We ran GGA-PBEsol on CaMg2P2 (P-3m1) and found that its hole mass (harmonic mean over directions) is 0.326 m_e, its shear modulus (Hill average) is 43.80 GPa, its Young's modulus (Hill average) is 105.6 GPa, its elastic constant C11 is 122.6 GPa and its elastic constant C12 is 39.45 GPa.

When PtSi2O4 (P2_1/c) is calculated with CAM-B3LYP, the onset of strong absorption (10 per μm) is 5.736 eV, the reflectance at 589 nm is 11.24 %, the refractive index at 589 nm is 2.009, the extinction coefficient at 589 nm is 0.000, the refractive index at 193 nm is 2.356 and the extinction coefficient at 193 nm is 0.156.

When holes in NbSiAs (P4/nmm) is calculated with HSE06+SOC, the highest power factor over relaxation time (300 K) is 2.2 ×10¹⁰ W/(m K² s), the highest power factor over relaxation time (600 K) is 2.2 ×10¹⁰ W/(m K² s) and the highest power factor over relaxation time (900 K) is 1.2 ×10¹⁰ W/(m K² s).

When BiSbPo (P3m1) is calculated with r2SCAN+rVV10, the shear modulus is 21 GPa and the Young's modulus is 53 GPa.

We ran r2SCAN meta-GGA on the (001) Ba4GaO surface (P2_1/m) (top layer BaO, then Ba) and found that its work function is 1.99 eV.

We ran r2SCAN meta-GGA on Sc4NS3 (Cmmm) and found that its field gradient Vzz (N) is -0.69 ×10²¹ V/m², its field gradient's asymmetry (N) is 0.51, its quadrupole coupling size (N) is 0.339 MHz and its highest NQR line (N) is 0.297 MHz.

We ran r2SCAN meta-GGA on La2Pd2Ge (Immm) and found that its resistivity at 300 K is 48.6 μΩ cm.

We ran r2SCAN with HSE06 band edges on F on O's site in Pr2MoB2O9 (P-1) (site 2i at 0.36 0.06 0.38, in the growth that favours it most) (remark: further charges may be stable) and found that its formation energy with Fermi level in mid gap is 0.54 eV.

When Pt12CuSn3 (P4/mmm) is calculated with r2SCAN meta-GGA, the plasma frequency is 2.95 eV, the rms Fermi velocity is 2.83 ×10⁵ m/s, the resistivity times mean free path is 17.7 ×10⁻¹⁶ Ω m², the lowest plasma frequency is 1.65 eV, the highest plasma frequency is 3.42 eV and the resistivity times mean free path along best axis is 13.7 ×10⁻¹⁶ Ω m².

When K on Ba's site in BaGe2O5 (Cmce) is calculated with HSE06 hybrid DFT (remark: further charges may be stable), the transition level above valence band (0/-1) is 0.70 eV and the transition level below conduction band (0/-1) is 3.21 eV.

We ran r2SCAN meta-GGA on MgHg2Zn2S5 (I-4m2) and found that its hole mass (harmonic mean over directions) is 0.420 m_e.

We ran r2SCAN meta-GGA on Ca2Pt3Ge (R-3m) and found that its resistivity times mean free path along worst axis is 17.6 ×10⁻¹⁶ Ω m².

We ran r2SCAN meta-GGA on α-AgAlO2 and found that its energy above hull is 0.0 meV/atom, its cohesive energy is 5.22 eV/atom and its density is 6.29 g/cm³.

We ran r2SCAN meta-GGA on NaCdZn2AlSe5 (P2_12_12_1) and found that its volume is 24.1 Å³/atom.

We ran r2SCAN+rVV10 shifted to the HSE06 gap on Ba3VBS7 (Pnma) and found that its refractive index at 589 nm (along a) is 2.46, its refractive index at 589 nm (along b) is 2.62 and its refractive index at 589 nm (along c) is 2.61.

We ran GAM on Mn5CuGa4 (P4/mmm) (remark: doubtful: it includes the strain energy of another functional's geometry) and found that its formation energy is -0.21 eV/atom.